orthorhombic barium zinc fluoride (110)/monoclinic niobium pentoxide (100) heterojunction by r²SCAN+rVV10 with HSE06 band edges => valence band offset of BaZnF4 with respect to Nb2O5 -1.01 eV, conduction band offset of BaZnF4 with respect to Nb2O5 2.05 eV
cubic zinc sulfide (100)/γ-Bi2MoO6 (100) heterojunction by r²SCAN+rVV10 with HSE06 band edges => valence band offset of ZnS with respect to Bi2MoO6 1.04 eV, conduction band offset of ZnS with respect to Bi2MoO6 1.40 eV
cubic aluminum arsenide (110)/tetragonal praseodymium oxybromide (001) heterojunction by r²SCAN+rVV10 with HSE06 band edges (remark: 4f levels left out) => valence band offset of AlAs with respect to PrOBr 2.04 eV, conduction band offset of AlAs with respect to PrOBr -1.36 eV
Cc Cu2SiS3(010) on R-3m SrZrN2(10-14) by r²SCAN+rVV10 with HSE06 band edges => valence band offset of Cu2SiS3 with respect to SrZrN2 -0.35 eV, conduction band offset of Cu2SiS3 with respect to SrZrN2 1.01 eV
Amm2 BaTiO3(010) on P-4m2 AlInP2(100) [zincblende (110)] by r²SCAN+rVV10 with HSE06 band edges => valence band offset of BaTiO3 with respect to AlInP2 -3.40 eV, conduction band offset of BaTiO3 with respect to AlInP2 -2.07 eV
pyrochlore lanthanum zirconate (110)/rhombohedral praseodymium aluminate (10-14) heterojunction by r²SCAN+rVV10 with HSE06 band edges (remark: 4f levels left out) => valence band offset of La2Zr2O7 with respect to PrAlO3 0.53 eV, conduction band offset of La2Zr2O7 with respect to PrAlO3 0.64 eV
trigonal hafnium disulfide (0001)/hexagonal molybdenum diselenide (0001) heterojunction by r²SCAN+rVV10 with HSE06 band edges => valence band offset of HfS2 with respect to MoSe2 -1.50 eV, conduction band offset of HfS2 with respect to MoSe2 -1.05 eV
antiperovskite Sr3BiN (100)/tetragonal strontium molybdate (001) heterojunction by r²SCAN+rVV10 with HSE06 band edges => valence band offset of Sr3BiN with respect to SrMoO4 4.69 eV, conduction band offset of Sr3BiN with respect to SrMoO4 0.23 eV
tetragonal strontium tungstate (001)/scheelite-type SrZnF4 (001) heterojunction by r²SCAN+rVV10 with HSE06 band edges => valence band offset of SrWO4 with respect to SrZnF4 1.75 eV, conduction band offset of SrWO4 with respect to SrZnF4 0.0426 eV
tetragonal cadmium germanium arsenide (100)/cubic cadmium sulfide (100) heterojunction, fit 2 by HSE (remark: not checked against measurements) => valence band offset of CdGeAs2 with respect to CdS 1.18 eV, conduction band offset of CdGeAs2 with respect to CdS -0.47 eV
tetragonal AlInP2 (100) [zincblende (110)]/tetragonal InGaAs2 (100) [zincblende (110)] heterojunction, fit 2 by r²SCAN+rVV10 (remark: not checked against measurements) => valence band offset of AlInP2 with respect to InGaAs2 -0.78 eV, conduction band offset of AlInP2 with respect to InGaAs2 0.79 eV
tetragonal zinc tin arsenide (100)/tetragonal barium tritelluride (001) heterojunction by r²SCAN+rVV10 with HSE06 band edges => valence band offset of ZnSnAs2 with respect to BaTe3 0.56 eV, conduction band offset of ZnSnAs2 with respect to BaTe3 -0.18 eV
R-3 CrCl3(0001) on P-3m1 ZrSe2(0001) by r²SCAN+rVV10 with HSE06 band edges => valence band offset of CrCl3 with respect to ZrSe2 -2.38 eV, conduction band offset of CrCl3 with respect to ZrSe2 0.687 eV
F-43m BeSe(110) on Cmc21 Bi2SiO5(100) by r²SCAN+rVV10 with HSE06 band edges => valence band offset of BeSe with respect to Bi2SiO5 1.31 eV
I222 Ag2BaSnSe4(100) on P63/m Si3N4(10-10) by r²SCAN+rVV10 with HSE06 band edges => valence band offset of Ag2BaSnSe4 with respect to Si3N4 1.46 eV, conduction band offset of Ag2BaSnSe4 with respect to Si3N4 -3.46 eV
hexagonal lanthanum fluoride selenide (10-10)/anti-bixbyite magnesium phosphide (100) heterojunction by r²SCAN+rVV10 with HSE06 band edges => valence band offset of LaSeF with respect to Mg3P2 -1.42 eV, conduction band offset of LaSeF with respect to Mg3P2 -1.20 eV